Computed values

[r2SCAN] Ag2Ga2TeS3 (C2, #5), (20-1) slab: surface energy = 0.37 J/m2
[r2SCAN] Ca4Cu5Sn3 (Cm, #8): plasma frequency = 2.63 eV, rms Fermi velocity = 4.32 ×10⁵ m/s, resistivity times mean free path = 36.6 ×10⁻¹⁶ Ω m², lowest plasma frequency = 1.74 eV, highest plasma frequency = 3.40 eV, resistivity times mean free path along best axis = 22.5 ×10⁻¹⁶ Ω m²
[r2SCAN with spin–orbit coupling] BaAsSe2 (C2, #5), negative charge carriers (e⁻): Seebeck coefficient at 300 K (doping 1e+18 per cm³) = -462 μV/K, Seebeck coefficient at 300 K (doping 1e+19 per cm³) = -268 μV/K, Seebeck coefficient at 300 K (doping 1e+20 per cm³) = -104 μV/K, Seebeck coefficient at 300 K (doping 1e+21 per cm³) = -33 μV/K
[r2SCAN] PtAuF6 (P-1): gap slope with pressure = -1.8 meV/GPa, computed gap slope with log volume = 0.06 eV, computed least direct gap slope with log volume = -0.25 eV, log moment slope with log volume = 0.04, hydrostatic bulk modulus = 35.5 GPa
[r2SCAN] LaSc3Ag4 (P4/mmm): bulk modulus = 76 GPa
[r2SCAN+rVV10] Tl2Sc2USe6 (C2/m, #12): electron density of states mass = 2.2 m_e, effective density of conduction states at 300 K = 8.1e+19 per cm³, distance to the next conduction band of its spin = 0.23 eV, distance to the conduction bottom of the other spin = 0.67 eV, hole mass = 2.2 m_e, hole density of states mass = 2.1 m_e
[r2SCAN] Ti2Ru (I4/mmm, #139): shear modulus = 88.1 GPa, Young's modulus = 226 GPa, Poisson ratio = 0.28, density = 7.18 g/cm³, hydrostatic bulk modulus = 174 GPa, universal anisotropy index = 0.30
[r2SCAN+D3(BJ)] C16Cl8N2 (P-1, #2): computed smallest direct gap = 1.263 eV